Compound  Space group  Theory  Remark  Result
Ni₃PtO₆  R3  M06-SX  not the ground state  magnetic moment 4.0 μB/formula unit
magnesium oxide  Fm3̄m  hybrid DFT (HSE06)  -  magnetic moment per formula unit 0.00 μB
Ga₂₀CdP₂₀S  P3  r²SCANh  -  magnetic moment per formula unit 0.00 μB
Cs9Bi2Mn2Cl7  I4/mmm  r²SCAN+rVV10  -  magnetic moment per formula unit 0.00 μB
RuNaF₆  C2  DFT (r2SCAN)  another spin order may be lower  net magnetic moment per formula unit 3.00 μB
BiRbClF₆  Cm  DFT (r2SCAN)  -  total magnetic moment per formula unit 0.00 μB
KTlYInSe4  P2/m  DFT (r2SCAN)  -  net magnetic moment 0.00 μB/formula unit
CsCl-type GaIr  -  DFT (r2SCAN)  -  net moment per formula unit 0.00 μB
CuCd₂P₂O₈  P1̄  DFT (r2SCAN)  -  magnetic moment 0.00 μB per formula unit
Au₂NiIr₂  R3̄m  DFT (r2SCAN)  another spin order may be lower  total magnetic moment 0.73 μB per formula unit
AlVO3  R3c  r²SCAN+rVV10  -  total magnetic moment 2.0 μB per formula unit
CrMoSi₂  P2₁  DFT (PBEsol)  doubtful; another spin order may be lower  magnetic moment per formula unit 1.11 μB